DFT results

| formula | space group | method | result |
|---|---|---|---|
| Bi2AlK3 | Ibam, No. 72 | r2SCAN shifted to the HSE06 gap + spin-orbit coupling | index of refraction along a at a wavelength of 589 nm 2.99; RI at 589 nm (along b) 2.93; refractive index n in the crystallographic c direction at λ = 589 nm 3.74 |
| URbCsCl6 | P-31c, No. 163 | r2SCAN+U shifted to the HSE06 gap | ordinary refractive index at 589 nm 1.64; refractive index n in the crystallographic c direction at λ = 589 nm 1.62 |